Crystal & Space group & Case & Theory & Remark & Result \\
\hline
SrEr₂O₄ & Pnma, #62 & temperature: 300 K & r2SCAN & - & lattice thermal conductivity along the a axis within a single 100 nm grain 2.5 W/m-K; κL ∥ b (within one 100 nm grain) 6.7 W/m-K; c-axis κph within one 100 nm crystallite 2.3 W/m-K \\
ordered Mg₀.₆Zn₀.₄O & R3̄m, #166 & - & GAM & - & volume per atom 10.0 Å³/atom \\
GaSb–a-Al₀.₆Lu₀.₄O₁.₅ interface & - & - & r2SCAN & a learned potential made the glass; this method failed its lab check & dielectric film density 5.658 g cm⁻³; optical permittivity of the dielectric 3.026 \\
Ir₃Cr/a-SiO₂ & - & - & r²SCAN with HSE06 band edges & a learned potential made the glass; doubtful & Schottky barrier Φp 4.59 eV \\
CsAuS₂ & P4/mbm, #127 & - & LDA & - & harmonic mean of the directional hole effective masses 0.910 m_e; arithmetic mean of the Voigt and Reuss shear moduli 15.25 GPa; modulus of elasticity (Hill average) 39.72 GPa; elastic constant C11 43.57 GPa; elastic constant C12 20.95 GPa; elastic constant C13 19.34 GPa \\
TbZn(110) grown on K₂PtCl₆(110) & - & - & r²SCAN+rVV10 & - & shortest distance across the interface 2.66 Å; interface dipole potential step ΔV -1.71 eV \\
SrCa(CO₃)₂ & Pmc2₁, #26 & (010) face, terminated by O over C, from the bulk band edges & r2SCAN & - & surface IP 7.06 eV \\
amorphous Mg-doped SiO₂ (13 cation % Mg) & - & - & r²SCAN+rVV10 & a learned potential made the glass; the cells have voids; this method failed its lab check; its conductivities tend to be low & thermal conductivity (Allen-Feldman, 100 K) 0.452 W/m-K; thermal conductivity (Allen-Feldman, 150 K) 0.630 W/m-K; thermal conductivity (Allen-Feldman, 200 K) 0.754 W/m-K; thermal conductivity (Allen-Feldman, 250 K) 0.843 W/m-K; thermal conductivity (Allen-Feldman, 400 K) 1.00 W/m-K; thermal conductivity (Allen-Feldman, 500 K) 1.06 W/m-K \\